[DFT-r2SCAN] Ga1 Li2 O4 Tl1 [#121]: convex hull distance ΔE_hull = 23 meV per atom, E_coh = 4.15 eV per atom, density ρ = 6.15 g/cm³, formation energy with SOC = -1.717 eV per atom
[r2SCAN+rVV10] C5H7I3N2 [#2]: convex hull distance ΔE_hull = 168 meV per atom, E_coh = 4.19 eV per atom, density ρ = 2.96 g/cm³, formation energy with SOC = -0.142 eV per atom
[r2SCAN+rVV10] Ca1 La2 Se4 [#63]: convex hull distance ΔE_hull = 113 meV per atom, E_coh = 5.31 eV per atom, density ρ = 5.00 g/cm³
[r2SCAN+U+rVV10] Cl5 K1 Mn1 Sr1 [#15]: convex hull distance ΔE_hull = 91 meV per atom, density ρ = 2.39 g/cm³
[DFT-r2SCAN] Cd2 In1 Na1 O4 [#121]: convex hull distance ΔE_hull = 135 meV per atom, E_coh = 3.56 eV per atom, density ρ = 5.53 g/cm³
[DFT-r2SCAN] O4 Pb1 Zr1 [#109]: convex hull distance ΔE_hull = 67 meV per atom, E_coh = 5.60 eV per atom, density ρ = 7.45 g/cm³, formation energy with SOC = -2.243 eV per atom
[r2SCAN+U+rVV10] Br7 Cs3 Mn2 [#139]: convex hull distance ΔE_hull = 14 meV per atom, density ρ = 4.34 g/cm³
[r2SCAN+rVV10] Br5 Ge1 K1 Rb2 [#36]: convex hull distance ΔE_hull = 38 meV per atom, E_coh = 3.07 eV per atom, density ρ = 3.70 g/cm³
[r2SCAN+rVV10] BaMg2Bi2 [I4/mmm]: convex hull distance ΔE_hull = 21 meV per atom, E_coh = 2.96 eV per atom, density ρ = 6.26 g/cm³, formation energy with SOC = -0.744 eV per atom [experiment: BaMg2Bi2 (Al2CaSi2 type, P-3m1): density 5.95 g/cm³ (X-ray density)]
[DFT-r2SCAN] Ag1 F4 Fr1 [#71]: convex hull distance ΔE_hull = 8 meV per atom, density ρ = 5.92 g/cm³, formation energy with SOC = -1.897 eV per atom
[r2SCAN+rVV10] Ac1 Cs2 S4 U1 [#10]: convex hull distance ΔE_hull = 14 meV per atom, E_coh = 4.92 eV per atom, density ρ = 5.47 g/cm³, formation energy with SOC = -1.944 eV per atom
[r2SCAN+rVV10] C10H14ClNO3 [#4]: convex hull distance ΔE_hull = 168 meV per atom, E_coh = 4.64 eV per atom, density ρ = 1.43 g/cm³
[r2SCAN+rVV10] Br6 Np1 Rb1 Sr1 [#163]: convex hull distance ΔE_hull = 70 meV per atom, E_coh = 3.92 eV per atom, density ρ = 4.11 g/cm³, formation energy with SOC = -2.044 eV per atom
[DFT-r2SCAN] Au2 Gd1 O16 S4 [#12]: convex hull distance ΔE_hull = 0.0 meV per atom, E_coh = 4.39 eV per atom, density ρ = 4.79 g/cm³, formation energy with SOC = -1.429 eV per atom
[r2SCAN+rVV10] AgGaGeTe4 [I-4]: convex hull distance ΔE_hull = 0.0 meV per atom, E_coh = 3.10 eV per atom, density ρ = 5.86 g/cm³, formation energy with SOC = -0.198 eV per atom
[r2SCAN+U] Cl6 Cs1 K2 Np1 [#14]: convex hull distance ΔE_hull = 45 meV per atom, density ρ = 3.07 g/cm³
[r2SCAN+U] Fe1 Ga1 O6 Pt1 [#163]: convex hull distance ΔE_hull = 143 meV per atom, density ρ = 7.39 g/cm³, formation energy with SOC = -1.190 eV per atom
[DFT-r2SCAN] Ac1 Ag2 B1 S4 [#23]: convex hull distance ΔE_hull = 22 meV per atom, E_coh = 4.43 eV per atom, density ρ = 5.99 g/cm³, formation energy with SOC = -1.021 eV per atom
[r2SCAN+rVV10] Eu1 F2 I2 Sr1 [#99]: convex hull distance ΔE_hull = 0.0 meV per atom, E_coh = 4.63 eV per atom, density ρ = 5.64 g/cm³, formation energy with SOC = -3.110 eV per atom
[DFT-r2SCAN] K3CaMg2F9 [P-3m1]: convex hull distance ΔE_hull = 14 meV per atom, E_coh = 4.68 eV per atom, density ρ = 2.99 g/cm³
[r2SCAN+rVV10] Cd1 Hg2 S1 Se2 [#36]: convex hull distance ΔE_hull = 39 meV per atom, E_coh = 2.27 eV per atom, density ρ = 7.05 g/cm³, formation energy with SOC = -0.400 eV per atom
[r2SCAN+rVV10] C13H12CuN2O8 [#2]: convex hull distance ΔE_hull = 181 meV per atom, E_coh = 5.08 eV per atom, density ρ = 1.91 g/cm³
[r2SCAN+rVV10] Br6 Li1 Sb1 [#12]: convex hull distance ΔE_hull = 36 meV per atom, E_coh = 2.39 eV per atom, density ρ = 3.52 g/cm³, formation energy with SOC = -0.728 eV per atom
[r2SCAN+rVV10] Cs2Au2Se3 [C2/c]: convex hull distance ΔE_hull = 10 meV per atom, E_coh = 3.24 eV per atom, density ρ = 6.44 g/cm³, formation energy with SOC = -0.755 eV per atom